DFT results

r2SCAN with HSE06 band edges gives N_S in ZnP2S6 in C2/c, monoclinic (at (0.15, 0.44, 0.58), Wyckoff 8f) (remark: further charges may be stable) a zero-phonon line energy E_ZPL for capture of an electron by the defect with charge 0 of 2.24 eV, a Franck–Condon relaxation energy on electron trapping by the 0 charge state of 0.62 eV, a mean phonon energy ħω for electron capture at q = 0 of 42 meV, a lower bound to the Huang-Rhys S factor for electron capture at a centre in charge state 0 of 14.9, a classical barrier for nonradiative electron capture in the 0 charge state of 1.06 eV and a PL band maximum ħω_max for radiative capture of a CBM electron in charge state 0 of 1.62 eV.
HSE06 predicts that Sb_Sn in TiSn3O8 in Immm, orthorhombic (crystallographic site 2b, atomic coordinates (0, 0.5, 0.5)) (remark: further charges may be stable) has a ZPL energy for hole capture by the 0 charge state of 3.08 eV, a Franck–Condon relaxation energy on hole trapping by the 0 charge state of 0.87 eV, an average phonon energy for hole capture in charge state 0 of 78 meV, a lower bound on the electron–phonon coupling strength (Huang–Rhys S) for hole capture at defect charge 0 of 11.1, a classical NMP hole-capture barrier (initial charge state 0) of 1.41 eV and an emission maximum assuming radiative hole capture by a center of charge 0 of 2.21 eV.
r2SCAN with HSE06 band edges predicts that O vacancy in GaAl7O12 in R-3 (site 18f at 0.0 0.16 0.25) (remark: further charges may be stable) has a zero-phonon line energy E_ZPL for capture of an electron by the defect with charge +2 of 3.96 eV, a Franck–Condon relaxation energy on electron trapping by the +2 charge state of 1.53 eV, a mean phonon energy ħω for electron capture at q = +2 of 70 meV, a lower bound to the Huang-Rhys S factor for electron capture at a centre in charge state +2 of 21.9, a classical barrier for nonradiative electron capture in the +2 charge state of 0.96 eV and a PL band maximum ħω_max for radiative capture of a CBM electron in charge state +2 of 2.43 eV.
r2SCAN with HSE06 band edges gives H_i in cristobalite-type BAsO4 a ZPL energy for hole capture by the 0 charge state of 4.30 eV, a Franck–Condon relaxation energy on hole trapping by the 0 charge state of 2.19 eV, an emission maximum assuming radiative hole capture by a center of charge 0 of 2.11 eV and an emission bandwidth at 300 K for hole capture by a center of charge 0 of 0.95 eV.
r2SCAN with HSE06 band edges predicts that interstitial As in wurtzite GaAs in P63mc has a ZPL energy for hole capture by the -1 charge state of 0.89 eV, a Franck–Condon relaxation energy on hole trapping by the -1 charge state of 0.17 eV, an emission maximum assuming radiative hole capture by a center of charge -1 of 0.72 eV and an emission bandwidth at 300 K for hole capture by a center of charge -1 of 0.23 eV.
r2SCAN with HSE06 band edges predicts that S_Cl in ErMoO4Cl in C2/m, monoclinic has a ZPL energy for hole capture by the -1 charge state of 2.48 eV, a Franck–Condon relaxation energy on hole trapping by the -1 charge state of 0.84 eV, an average phonon energy for hole capture in charge state -1 of 38 meV, a lower bound on the electron–phonon coupling strength (Huang–Rhys S) for hole capture at defect charge -1 of 22.2 and an emission maximum assuming radiative hole capture by a center of charge -1 of 1.64 eV.
r2SCAN with HSE06 band edges gives interstitial P in Mg3P2 in Ia-3 (remark: further charges may be stable) a zero-phonon line energy E_ZPL for capture of an electron by the defect with charge +3 of 1.36 eV, a Franck–Condon relaxation energy on electron trapping by the +3 charge state of 0.57 eV, a mean phonon energy ħω for electron capture at q = +3 of 28 meV, a lower bound to the Huang-Rhys S factor for electron capture at a centre in charge state +3 of 20.6, a classical barrier for nonradiative electron capture in the +3 charge state of 0.27 eV and a PL band maximum ħω_max for radiative capture of a CBM electron in charge state +3 of 0.79 eV.
r2SCAN+rVV10 with HSE06 band edges predicts that V_O in Sr4SbAsO in I4mm, tetragonal (remark: further charges may be stable) has a ZPL energy for hole capture by the 0 charge state of 1.48 eV, a Franck–Condon relaxation energy on hole trapping by the 0 charge state of 0.31 eV, an average phonon energy for hole capture in charge state 0 of 21 meV, a lower bound on the electron–phonon coupling strength (Huang–Rhys S) for hole capture at defect charge 0 of 14.6, a classical NMP hole-capture barrier (initial charge state 0) of 1.11 eV and an emission maximum assuming radiative hole capture by a center of charge 0 of 1.17 eV.
HSE06 gives N_O in monoclinic GaAlO3 (Wyckoff position 4i (0.5, 0, 0.24)) a ZPL energy for hole capture by the -1 charge state of 3.05 eV, a Franck–Condon relaxation energy on hole trapping by the -1 charge state of 1.16 eV, an average phonon energy for hole capture in charge state -1 of 70 meV, a lower bound on the electron–phonon coupling strength (Huang–Rhys S) for hole capture at defect charge -1 of 16.5, a classical NMP hole-capture barrier (initial charge state -1) of 0.77 eV and an emission maximum assuming radiative hole capture by a center of charge -1 of 1.89 eV.
r2SCAN with HSE06 band edges predicts that Ni on Al's site in AgAlSeS in Cc (remark: further charges may be stable) has a zero-phonon line energy E_ZPL for capture of an electron by the defect with charge 0 of 1.52 eV, a Franck–Condon relaxation energy on electron trapping by the 0 charge state of 0.23 eV, a mean phonon energy ħω for electron capture at q = 0 of 29 meV, a lower bound to the Huang-Rhys S factor for electron capture at a centre in charge state 0 of 8.0, a classical barrier for nonradiative electron capture in the 0 charge state of 1.77 eV and a PL band maximum ħω_max for radiative capture of a CBM electron in charge state 0 of 1.29 eV.
r2SCAN with HSE06 band edges gives W_i in Ge-I a zero-phonon line energy E_ZPL for capture of an electron by the defect with charge +1 of 0.40 eV and a Franck–Condon relaxation energy on electron trapping by the +1 charge state of 0.31 eV.
r2SCAN with HSE06 band edges gives Ag_i in Ag3Cu3P2S8 in P1, triclinic (remark: further charges may be stable) a ZPL energy for hole capture by the -1 charge state of 1.84 eV, a Franck–Condon relaxation energy on hole trapping by the -1 charge state of 0.35 eV, an average phonon energy for hole capture in charge state -1 of 23 meV, a lower bound on the electron–phonon coupling strength (Huang–Rhys S) for hole capture at defect charge -1 of 15.1, a classical NMP hole-capture barrier (initial charge state -1) of 1.61 eV and an emission maximum assuming radiative hole capture by a center of charge -1 of 1.49 eV.